Computed values

Task: estimate the HSE06+SOC result for holes in AgTaTeO6 [P-31c].
Answer: highest power factor over relaxation time (300 K) 17 ×10¹⁰ W/(m K² s), highest power factor over relaxation time (600 K) 27 ×10¹⁰ W/(m K² s) and highest power factor over relaxation time (900 K) 29 ×10¹⁰ W/(m K² s)